Calculations on ZnHfO$_{3}$ (R$\bar{3}$c) with Meep, on r2SCAN with the gap of HSE06 yield an efficiency η of a metalens zone (λ = 365 nm) of 62.7 %.